PBEsol predicts that SrTiO3 (space group P3m1) has a unit cell volume of 61.66 Å³ and a number of atoms in the cell of 5.
MACE-MPA-0 (machine-learned potential) gives Sr2HfTiO6 (space group Amm2) a unit cell volume of 268.7 Å³, a number of formula units Z of 2 and a volume per atom of 13.44 Å³.
SevenNet-l3i5 (machine-learned potential) gives Mg2SiGeO6 (space group Cm) a unit cell volume of 216.7 Å³ and a number of atoms in the cell of 20.
r²SCAN predicts that Al4As3Sb (space group Pmm2) has a unit cell volume of 195.3 Å³, a number of atoms in the cell of 8 and a volume per atom of 24.41 Å³.
PBEsol predicts that HfTiN (space group Cmmm) has a unit cell volume (12 atoms) of 162.5 Å³ and a volume per atom of 13.54 Å³.
SOGGA gives HfAgZn2 (space group Immm) a unit cell volume of 126.5 Å³, a number of atoms in the cell of 8 and a volume per atom of 15.82 Å³.
PBE+D3(BJ) gives Hf2TaS3Se3 (space group P3m1) a unit cell volume of 196.0 Å³ and a number of formula units Z of 1.
r²SCAN gives La6AsP2Sb3 (space group C2/m) a unit cell volume (24 atoms) of 762.7 Å³.
r²SCAN predicts that V5O6 (space group P3112) has a unit cell volume (Z = 3) of 333.0 Å³.
BLYP predicts that TlSe-type thallium indium ditelluride has a unit cell volume (Z = 4) of 619.6 Å³.
HSE06 predicts that Mg2ZrTa2O9 (space group R-3c) has a unit cell volume (hexagonal axes, 84 atoms) of 972.7 Å³.
PBE+D3(BJ) predicts that Ga2TeSe (space group R3m) has a unit cell volume (hexagonal axes) of 326.6 Å³ and a number of atoms in the cell of 12.
LDA predicts that Zn2Cd2SeS3 (space group P1) has a unit cell volume of 167.6 Å³ and a number of formula units Z of 1.
r²SCAN+rVV10 gives LiHTeO4 (space group Pc) a unit cell volume of 148.0 Å³ and a number of atoms in the cell of 14.
r²SCAN+D3(BJ) predicts that CH3N3O2Se (space group P-1) has a unit cell volume (Z = 2) of 232.6 Å³.
N12 gives In4GaN3As2 (space group R3m) a unit cell volume (hexagonal axes, Z = 3) of 567.9 Å³ and a volume per atom of 18.93 Å³.